Compound & Symmetry & Functional & Result \\
\hline
C$_{14}$H$_{9}$Cl$_{3}$N$_{2}$OS & P-1 & r2SCAN+rVV10 & minimum hydrogen–nitrogen bond distance d$_{min}$ 1.02 Å; minimum carbon–hydrogen bond distance d$_{min}$ 1.08 Å; minimum carbon–oxygen bond distance d$_{min}$ 1.22 Å; minimum carbon–nitrogen bond distance d$_{min}$ 1.33 Å; smallest carbon–carbon separation d$_{min}$ 1.38 Å; minimum carbon–sulfur bond distance d$_{min}$ 1.68 Å \\
Gd4Au2O9 & Pbcn & r2SCAN & minimum gold–oxygen bond distance d$_{min}$ 1.98 Å; minimum gadolinium–oxygen bond distance d$_{min}$ 2.29 Å \\
K$_{3}$Cu$_{2}$RhF$_{9}$ & P-3m1 & r2SCAN & minimum copper–fluorine bond distance d$_{min}$ 2.01 Å; minimum rhodium–fluorine bond distance d$_{min}$ 2.03 Å; minimum potassium–fluorine bond distance d$_{min}$ 2.82 Å \\
Gd$_{2}$NiRu$_{3}$ & R-3m & r2SCAN & smallest ruthenium–ruthenium separation d$_{min}$ 2.61 Å; minimum nickel–ruthenium bond distance d$_{min}$ 2.65 Å; minimum gadolinium–ruthenium bond distance d$_{min}$ 3.07 Å \\
ordered Hg$_{0.2}$Cd$_{0.8}$Se & R3m & r2SCAN+rVV10 & minimum cadmium–selenium bond distance d$_{min}$ 2.64 Å; minimum mercury–selenium bond distance d$_{min}$ 2.66 Å \\
C10H7N3O5Zn & Cc & r2SCAN+rVV10 & minimum oxygen–hydrogen bond distance d$_{min}$ 0.98 Å; minimum carbon–hydrogen bond distance d$_{min}$ 1.08 Å; minimum carbon–oxygen bond distance d$_{min}$ 1.24 Å; minimum carbon–nitrogen bond distance d$_{min}$ 1.31 Å; smallest carbon–carbon separation d$_{min}$ 1.38 Å; minimum zinc–oxygen bond distance d$_{min}$ 1.92 Å \\
YZnAl$_{2}$ & Cmcm & r2SCAN & smallest aluminum–aluminum separation d$_{min}$ 2.62 Å; minimum zinc–aluminum bond distance d$_{min}$ 2.67 Å; minimum yttrium–zinc bond distance d$_{min}$ 3.02 Å \\
Ra2ScPuO6 & Fm-3m & r2SCAN & minimum scandium–oxygen bond distance d$_{min}$ 2.13 Å; minimum plutonium–oxygen bond distance d$_{min}$ 2.14 Å; minimum radium–oxygen bond distance d$_{min}$ 3.03 Å \\
Li$_{2}$HgCl$_{4}$ & P-42m & r2SCAN+rVV10 & minimum lithium–chlorine bond distance d$_{min}$ 2.35 Å; minimum mercury–chlorine bond distance d$_{min}$ 2.51 Å \\
Cu$_{2}$TiV$_{3}$(PO$_{4}$)$_{6}$ & P1 & r2SCAN+U & minimum phosphorus–oxygen bond distance d$_{min}$ 1.51 Å; minimum vanadium–oxygen bond distance d$_{min}$ 1.86 Å; minimum titanium–oxygen bond distance d$_{min}$ 1.88 Å; minimum copper–oxygen bond distance d$_{min}$ 2.11 Å \\
ordered Mg$_{0.2}$Zn$_{0.8}$Au & P4/mmm & r2SCAN & minimum gold–zinc bond distance d$_{min}$ 2.72 Å; minimum magnesium–gold bond distance d$_{min}$ 2.83 Å \\
Ba8RhPd2In & P2/m & r2SCAN & minimum barium–rhodium bond distance d$_{min}$ 3.04 Å; minimum barium–palladium bond distance d$_{min}$ 3.20 Å; minimum barium–indium bond distance d$_{min}$ 3.46 Å \\
BaPt$_{3}$Al$_{5}$ & Cmcm & r2SCAN & minimum platinum–aluminum bond distance d$_{min}$ 2.47 Å; minimum barium–platinum bond distance d$_{min}$ 3.54 Å \\
FrK$_{2}$Ho(PO$_{4}$)$_{2}$ & P-3m1 & r2SCAN & minimum phosphorus–oxygen bond distance d$_{min}$ 1.51 Å; minimum holmium–oxygen bond distance d$_{min}$ 2.22 Å; minimum potassium–oxygen bond distance d$_{min}$ 2.70 Å; minimum francium–oxygen bond distance d$_{min}$ 3.29 Å \\
Pr$_{3}$Si$_{6}$N$_{11}$ & P4bm & r2SCAN & minimum silicon–nitrogen bond distance d$_{min}$ 1.68 Å; minimum praseodymium–nitrogen bond distance d$_{min}$ 2.50 Å \\
Rb$_{4}$Mg$_{3}$VF$_{12}$ & Im-3m & r2SCAN+U & minimum magnesium–fluorine bond distance d$_{min}$ 1.99 Å; minimum vanadium–fluorine bond distance d$_{min}$ 2.10 Å; minimum rubidium–fluorine bond distance d$_{min}$ 2.89 Å \\
Ca$_{3}$Au$_{4}$Al$_{4}$ & I-43m & r2SCAN & minimum gold–aluminum bond distance d$_{min}$ 2.45 Å; minimum calcium–gold bond distance d$_{min}$ 3.22 Å \\
Ba$_{2}$AgAu & Amm2 & r2SCAN & minimum silver–gold bond distance d$_{min}$ 3.02 Å; minimum barium–silver bond distance d$_{min}$ 3.42 Å; minimum barium–gold bond distance d$_{min}$ 3.46 Å \\
Mn3Ge5 & P-4n2 & r2SCAN & minimum manganese–germanium bond distance d$_{min}$ 2.44 Å \\
C$_{4}$H$_{6}$LiN$_{3}$O$_{6}$ & P-1 & r2SCAN+rVV10 & minimum oxygen–hydrogen bond distance d$_{min}$ 0.97 Å; minimum nitrogen–hydrogen bond distance d$_{min}$ 1.03 Å; minimum carbon–oxygen bond distance d$_{min}$ 1.23 Å; smallest nitrogen–nitrogen separation d$_{min}$ 1.30 Å; minimum carbon–nitrogen bond distance d$_{min}$ 1.34 Å; minimum lithium–oxygen bond distance d$_{min}$ 1.91 Å \\
Ba$_{5}$Sr & Cm & r2SCAN & smallest barium–barium separation d$_{min}$ 4.43 Å; minimum barium–strontium bond distance d$_{min}$ 4.45 Å \\
CaMg$_{6}$VO$_{8}$ & P4/mmm & r2SCAN+U & minimum magnesium–oxygen bond distance d$_{min}$ 2.02 Å; minimum calcium–oxygen bond distance d$_{min}$ 2.16 Å; minimum vanadium–oxygen bond distance d$_{min}$ 2.16 Å \\
La$_{6}$Co$_{2}$N & C2/m & r2SCAN+rVV10 & minimum lanthanum–cobalt bond distance d$_{min}$ 2.36 Å; minimum lanthanum–nitrogen bond distance d$_{min}$ 2.40 Å \\
LaNiCu$_{4}$ & P-6m2 & r2SCAN & minimum nickel–copper bond distance d$_{min}$ 2.50 Å; smallest copper–copper separation d$_{min}$ 2.51 Å; minimum lanthanum–nickel bond distance d$_{min}$ 2.93 Å \\
C$_{30}$H$_{22}$Br$_{8}$Cd$_{2}$N$_{4}$O$_{12}$ & P-1 & r2SCAN+rVV10 & minimum hydrogen–oxygen bond distance d$_{min}$ 0.98 Å; minimum hydrogen–carbon bond distance d$_{min}$ 1.07 Å; minimum carbon–oxygen bond distance d$_{min}$ 1.23 Å; minimum nitrogen–carbon bond distance d$_{min}$ 1.32 Å; smallest carbon–carbon separation d$_{min}$ 1.36 Å; minimum carbon–bromine bond distance d$_{min}$ 1.88 Å \\
Ba3Pd & Imm2 & r2SCAN+rVV10 & minimum barium–palladium bond distance d$_{min}$ 3.15 Å \\
Ca3Mg2Au4 & C2/m & r2SCAN & minimum magnesium–gold bond distance d$_{min}$ 2.69 Å; minimum calcium–gold bond distance d$_{min}$ 3.01 Å \\
CuHg$_{2}$BSe$_{4}$ & I-4 & r2SCAN & minimum boron–selenium bond distance d$_{min}$ 2.08 Å; minimum copper–selenium bond distance d$_{min}$ 2.40 Å; minimum mercury–selenium bond distance d$_{min}$ 2.66 Å \\
K$_{2}$PbCd$_{2}$Te$_{4}$ & C2/m & r2SCAN+rVV10 & minimum cadmium–tellurium bond distance d$_{min}$ 2.76 Å; minimum lead–tellurium bond distance d$_{min}$ 3.25 Å; minimum potassium–tellurium bond distance d$_{min}$ 3.61 Å \\
Hf$_{2}$AsSe$_{2}$ & R-3m & r2SCAN+rVV10 & minimum hafnium–selenium bond distance d$_{min}$ 2.67 Å; minimum hafnium–arsenic bond distance d$_{min}$ 2.69 Å \\
CaRhAsF & P4/nmm & r2SCAN & minimum calcium–fluorine bond distance d$_{min}$ 2.36 Å; minimum rhodium–arsenic bond distance d$_{min}$ 2.44 Å \\
LuSnSbO$_{6}$ & P312 & r2SCAN & minimum antimony–oxygen bond distance d$_{min}$ 1.99 Å; minimum tin–oxygen bond distance d$_{min}$ 2.06 Å; minimum lutetium–oxygen bond distance d$_{min}$ 2.26 Å \\